Computed values

Crystal; Symmetry; Case; Method; Remark; Result
Fr3CaMn2F9; P-3m1; -; r2SCAN+SOC; -; "magnetocrystalline anisotropy K -0.023 MJ/m³; magnetocrystalline anisotropy (MCA) -0.019 meV per magnetic atom"
SrPd2Al2 intermetallic; I4/mmm; -; DFT-r2SCAN; -; formation energy -0.72 eV/atom
calcium titanium oxide Ca2Ti3O8; C2/m; point defect Ti_Ca; r2SCAN with HSE06 band edges; further charges may be stable; "N_unpaired (q = +3) 1; N_unpaired (q = +2) 0.00; N_unpaired (q = +1) 1"
WCo2Al intermetallic; Fm-3m; -; EAM (force field); -; V/N 13.7 Å^3/atom